First-principles data

| Formula | Space group | Functional | Remark | Result |
|---|---|---|---|---|
| Hg$_{2}$PCl | No. 160 | DFT (PBE) | - | conventional cell volume (hexagonal axes, 12 atoms) 361.3 Å³ |
| ZnCdS2 | P4/mmm | DFT (PBEsol) | - | conventional cell volume 71.92 Å³; number of formula units Z 1 |
| La2Ir4BiSb3 | P-4m2 | DFT (r2SCAN) | - | unit cell volume 223.7 Å³; number of formula units Z 1 |
| CaNi4O8 | R-3m | DFT (r2SCAN) | - | unit cell volume (hexagonal axes) 462.7 Å³; number of atoms in the cell 39 |
| InB$_{3}$N$_{3}$P | No. 38 | DFT (PBEsol) | - | unit cell volume (16 atoms) 227.1 Å³ |
| LaSc3S4 | Pm-3m | r²SCAN-L | - | cell volume (8 atoms) 160.3 Å³ |
| CaCuPtSi2 | I-4m2 | DFT (PBEsol) | - | cell volume V (Z = 2) 164.7 Å³ |
| Na$_{3}$SbO | No. 12 | r²SCAN+rVV10 | - | unit cell volume 1414 Å³; number of formula units Z 12; volume per atom 23.57 Å³ |
| BaSr$_{2}$Tl$_{4}$O$_{9}$ | No. 155 | DFT (r2SCAN) | - | unit cell volume (hexagonal axes, Z = 3) 784.6 Å³ |
| Ag$_{2}$Sn$_{3}$SiAs$_{6}$ | No. 1 | MACE-MPA-0 (machine-learned potential) | - | cell volume (12 atoms) 323.0 Å³ |
| germanium oxide (GeO$_{2}$) | No. 181 | rigid-ion Morse (force field) | - | conventional cell volume (9 atoms) 153.8 Å³ |
| SbAs3Se6 | P21/m | PET-OMAD-S+D3(BJ) (machine-learned potential) | - | volume of the unit cell (20 atoms) 452.5 Å³; volume per atom 22.62 Å³ |
| Ba$_{2}$NiN$_{2}$ | No. 139 | PET-OMat-S (machine-learned potential) | - | cell volume (Z = 2) 220.5 Å³ |
| aluminum arsenide (AlAs) | - | DFT (PBE) | - | volume of the unit cell (8 atoms) 191.6 Å³ |
| NbReTe$_{4}$ | No. 187 | rev-vdW-DF2 | - | cell volume V (Z = 1) 155.3 Å³; volume per atom 25.88 Å³ |
| KNi$_{2}$Sb$_{2}$ | No. 139 | DFT (r2SCAN) | - | unit cell volume 235.9 Å³; number of formula units Z 2 |
| strontium selenide (SrSe) | No. 160 | AM05 | - | unit cell volume (hexagonal axes, Z = 6) 365.0 Å³; volume per atom 30.42 Å³ |
| iron (Fe) | No. 225 | DFT (r2SCAN) | doubtful | unit-cell volume (4 atoms) 39.73 Å³ |
| Al$_{2}$NP | No. 51 | rev-vdW-DF2 | doubtful: the cells may differ in a second way, such as a distortion that only some of them made, so their differences needn't come from the stated change | volume of the conventional unit cell 115.8 Å³; number of atoms in the cell 8; volume per atom 14.48 Å³ |
| Sb2O3 | Pnma | DFT (PBE) | - | volume of the unit cell (20 atoms) 313.0 Å³ |
| tantalum ditelluride (TaTe$_{2}$) | No. 164 | r²SCAN+D4 | - | unit cell volume (12 atoms) 336.8 Å³; volume per atom 28.07 Å³ |
| Ga$_{5}$AlN$_{6}$ | No. 156 | DFT (PBEsol) | - | unit cell volume (Z = 1) 134.7 Å³ |
| AlB$_{3}$N$_{2}$P$_{2}$ | No. 25 | optB88-vdW | - | cell volume V 108.0 Å³; number of formula units Z 1 |
| Au$_{4}$MoTe$_{4}$ | No. 2 | r²SCAN+rVV10 | - | volume of the unit cell 1721 Å³; number of formula units Z 8 |